Calculated properties

[DFT-HSE06] triclinic GaLu5S9 in P-1, S self-interstitial: transition level above valence band (+2/0) = 0.62 eV, transition level below conduction band (+2/0) = 2.14 eV, transition level above valence band (0/-2) = 2.61 eV, transition level below conduction band (0/-2) = 0.15 eV
[r2SCAN with HSE06 band edges] α-ZnP2, P-site Se, Wyckoff position 8b at (0.01, 0.02, 0.37): transition level above valence band (+1/0) = 1.53 eV, transition level below conduction band (+1/0) = 0.61 eV, transition level above valence band (0/-1) = 1.75 eV, transition level below conduction band (0/-1) = 0.40 eV
[r2SCAN+rVV10 with HSE06 band edges] tetragonal Ga2CuAsTe2 in I-4m2, Te-site N: transition level above valence band (0/-1) = 0.03 eV, transition level below conduction band (0/-1) = 0.91 eV
[DFT-HSE06] monoclinic WScN3 in P21/m, Sc antisite on the W site (remark: further charges may be stable): transition level above valence band (-1/-3) = 1.73 eV, transition level below conduction band (-1/-3) = 0.85 eV
[DFT-HSE06] hexagonal La2O3, La-site Si paired with La-site Ge: transition level above valence band (+2/0) = 3.01 eV, transition level below conduction band (+2/0) = 2.30 eV, transition level above valence band (0/-2) = 4.48 eV, transition level below conduction band (0/-2) = 0.83 eV
[r2SCAN with HSE06 band edges] monoclinic Ti3Ca2O8 in C2/m, Ti vacancy defect, Wyck. 4h, x/a = 0, y/b = 0.27, z/c = 0.5: transition level above valence band (+4/+3) = 0.60 eV, transition level below conduction band (+4/+3) = 3.82 eV
[DFT-HSE06] Si2N2O glass, O-site C, ⟨…⟩ over sites (remark: this method failed its lab check in oxides; a learned potential made the glass): transition level above valence band (-1/-2) = 3.08 eV, transition level below conduction band (-1/-2) = 1.61 eV, transition level above valence band (+2/0) = 0.87 eV, transition level below conduction band (+2/0) = 3.81 eV, transition level above valence band (+1/-1) = 1.75 eV, transition level below conduction band (+1/-1) = 2.93 eV
[DFT-HSE06] tetragonal AlSr2BaO4F in I4/mcm, Ba vacancy defect (remark: further charges may be stable): transition level above valence band (0/-2) = 0.89 eV, transition level below conduction band (0/-2) = 5.23 eV
[r2SCAN with HSE06 band edges] monoclinic ZrSi2O6 in C2/c, Si self-interstitial: transition level above valence band (0/-1) = 5.41 eV, transition level below conduction band (0/-1) = 1.38 eV, transition level above valence band (-1/-2) = 5.73 eV, transition level below conduction band (-1/-2) = 1.05 eV
[PBE0] HfZrO4 in Pc, W on Hf's site next to Y on Hf's site, an ordered alloy (remark: some electrons of W_Hf–Y_Hf(-4) may be the host's own; some electrons of W_Hf–Y_Hf(-5) may be the host's own; W_Hf–Y_Hf(-5) may not be converged): transition level above valence band (-4/-5) = 5.83 eV
[r2SCAN+rVV10 with HSE06 band edges] orthorhombic TiBa2S4 in Pnma, Ti self-interstitial (remark: From another starting structure this defect rearranged the whole cell, so a lower form exists, its energies are upper limits, and its levels may be wrong): transition level above valence band (+1/-1) = 2.52 eV, transition level below conduction band (+1/-1) = 0.44 eV
[r2SCAN with HSE06 band edges] monoclinic NbSr2N3 in C2/c, N self-interstitial (remark: further charges may be stable): transition level above valence band (+3/+1) = 0.34 eV, transition level below conduction band (+3/+1) = 3.02 eV, transition level above valence band (+1/0) = 1.10 eV, transition level below conduction band (+1/0) = 2.26 eV, transition level above valence band (0/-1) = 2.25 eV, transition level below conduction band (0/-1) = 1.11 eV
[DD-RSH-CAM] 4H-SiC, C vacancy defect, crystallographic site 2a located at 0, 0, 0.19 (remark: further charges may be stable): transition level above valence band (+2/+1) = 1.81 eV, transition level below conduction band (+2/+1) = 1.54 eV, transition level above valence band (+1/0) = 1.94 eV, transition level below conduction band (+1/0) = 1.41 eV, transition level above valence band (0/-2) = 2.91 eV, transition level below conduction band (0/-2) = 0.45 eV
[DFT-r2SCAN] alpha-quartz SiO2 in P3221, Cu interstitial defect paired with O-site S (remark: S_O–Cu_i(+2) is lower with its parts further apart): transition level above valence band (+2/+1) = 0.53 eV
[DFT-HSE06] Sc2O3 glass, Sc-site Ga, ⟨…⟩ over sites (remark: this method failed its lab check; a learned potential made the glass): transition level above valence band (0/-2) = 4.60 eV, transition level below conduction band (0/-2) = 0.89 eV
[r2SCAN with HSE06 band edges] rhombohedral PtZnF6 in R-3, F-site O: transition level above valence band (+1/0) = 1.05 eV, transition level below conduction band (+1/0) = 3.31 eV, transition level above valence band (0/-1) = 3.17 eV, transition level below conduction band (0/-1) = 1.19 eV
[r2SCAN+rVV10 with HSE06 band edges] hexagonal CuSrSb in P63/mmc, Sr self-interstitial (remark: further charges may be stable): transition level above valence band (+2/+1) = 0.04 eV, transition level below conduction band (+2/+1) = 0.37 eV, transition level above valence band (+1/0) = 0.30 eV, transition level below conduction band (+1/0) = 0.10 eV
[r2SCAN with HSE06 band edges] orthorhombic SnCaO3 in Pnma, O-site N, crystallographic site 8d, x/a = 0.2, y/b = 0.55, z/c = 0.7: transition level above valence band (+3/+2) = 0.91 eV, transition level below conduction band (+3/+2) = 3.28 eV, transition level above valence band (+2/+1) = 1.42 eV, transition level below conduction band (+2/+1) = 2.77 eV, transition level above valence band (+1/0) = 1.57 eV, transition level below conduction band (+1/0) = 2.62 eV
[DFT-HSE06] monoclinic InSbO4 in P21/c, Sb-site W: transition level above valence band (+1/0) = 2.71 eV, transition level below conduction band (+1/0) = 0.02 eV
[DFT-HSE06] molybdenite (MoS2) in P63/mmc, S-site O paired with S-site C (remark: C_S–O_S(-1) has its parts in two layers; at or just beyond a band edge in HSE06): transition level above valence band (-1/-2) = 1.44 eV, transition level below conduction band (-1/-2) = 0.00 eV
[DD-RSH-CAM] orthorhombic MoRb2O2F4 in Ama2, O vacancy defect (remark: further charges may be stable): transition level above valence band (+2/+1) = 2.62 eV, transition level below conduction band (+2/+1) = 5.44 eV
[DFT-HSE06] monoclinic V2Zn4O9 in P21, vanadium-site Si, crystallographic site 2a located at 0.36, 0.19, 0.52: transition level above valence band (0/-1) = 0.57 eV, transition level below conduction band (0/-1) = 3.42 eV
[r2SCAN with HSE06 band edges] stannite-type SnCdCu2Se4, Sn-site Sb: transition level above valence band (+1/0) = 0.57 eV, transition level below conduction band (+1/0) = 0.04 eV
[DD-RSH-CAM] MgO in Fm-3m, Na on Mg's site (remark: further charges may be stable): transition level above valence band (0/-1) = 1.80 eV, transition level below conduction band (0/-1) = 6.76 eV